PBEsol+DMFT predicts that Rh<sub>5</sub>Fe (P4/mmm, #123) (at 10 GPa) (remark: not the ground state) has an electronic heat capacity coefficient γ of 38.310 mJ/(mol K²).